We ran r2SCAN meta-GGA on the (01-12) surface of Ti4SnS8 (R-3m) (ending in 2 S over Ti2Sn) and found that its work function is 4.58 eV.

We ran r2SCAN meta-GGA on the (111) surface of NpAl2 (Fd-3m) (ending in 3 Al over Np) and found that its work function is 4.39 eV.

We ran TASK on the (100) surface of HfAsP (P4/nmm) (7.2 Å film) and found that its work function is 4.26 eV.

We ran DFT (PBEsol) on the (001) facet of rock-salt NpS (13.5 Å thick film) and found that its work function is 2.92 eV.

When Tb2O3 (Ia-3) is measured, the work function is 2.1 eV (apparent (Richardson) work function, thermionic emission). When the (0001) facet of hexagonal Tb2O3 (11.5 Å thick film) is calculated with r2SCAN meta-GGA (remark: doubtful: the cell isn't fully relaxed), the work function is 4.60 eV.

When the (100) facet of TaFeSi (Pnma, No. 62) (12.2 Å thick film) is calculated with DFT-LDA (remark: doubtful: the result may owe much to the strain of another method's geometry), the work function is 4.85 eV.

When the (110) facet of NbCo2Cu (Fm-3m, No. 225) (10.2 Å thick film) is calculated with DFT (PBEsol), the work function is 4.72 eV.

We ran r2SCAN meta-GGA on the (20-1) facet of Cu3Te2 (P21/m, No. 11) and found that its work function is 4.73 eV.